Compound & Space group & Method & Result \\
\hline
Ba$_2$CoO$_4$ (barium cobalt oxide) & P2$_1$/c, no. 14 & r2SCAN+U & shear modulus G 31 GPa; Young modulus 81 GPa \\
Nb-Ir-Zn compound NbIrZn & Cmcm, no. 63 & DFT (r2SCAN) & perceptual lightness L* 76; CIELAB a* 2; yellowness (b*) -1; CIELAB chroma 2 \\